Calculated properties

According to r2SCAN+rVV10, CaSr2P4 (#43) (for T = 300 K) has a median mean free path of heat carriers of 44 nm, a median group velocity of heat-carrying phonons of 2.9 km/s and a median relaxation time τ of the heat carriers of 14 ps.

According to r2SCAN+rVV10, Bi2MgSrBa (#36) (for T = 600 K) has a median mean free path of heat carriers of 10 nm, a median group velocity of heat-carrying phonons of 1.4 km/s and a median relaxation time τ of the heat carriers of 7.1 ps.

According to r2SCAN meta-GGA, Cu2CaO4 (#88) (for T = 300 K) has a median mean free path of heat carriers of 60 nm, a median group velocity of heat-carrying phonons of 3.6 km/s and a median relaxation time τ of the heat carriers of 16 ps.

At the r2SCAN meta-GGA level, Ca2Ti7O16 (R-3) (at 300 K) shows a median mean free path of heat carriers of 12 nm, a median group velocity of heat-carrying phonons of 4.5 km/s and a median relaxation time τ of the heat carriers of 2.2 ps.

At the r2SCAN+U level, NiMgCaF6 (#163) (for T = 600 K) shows a median mean free path of heat carriers of 11 nm, a median group velocity of heat-carrying phonons of 2.9 km/s and a median relaxation time τ of the heat carriers of 3.2 ps.

At the r2SCAN+rVV10 level, In3AsSe3 (#8) (for T = 600 K) shows a median mean free path of heat carriers of 8.8 nm, a median group velocity of heat-carrying phonons of 1.4 km/s and a median relaxation time τ of the heat carriers of 6.7 ps.

At the r2SCAN meta-GGA level, AuPdTeO6 (#15) (for T = 300 K) shows a median mean free path of heat carriers of 53 nm, a median group velocity of heat-carrying phonons of 2.4 km/s and a median relaxation time τ of the heat carriers of 24 ps.

According to r2SCAN+rVV10, PSe (#12) (for T = 300 K) has a median mean free path of heat carriers of 22 nm, a median group velocity of heat-carrying phonons of 2.3 km/s and a median relaxation time τ of the heat carriers of 8.1 ps.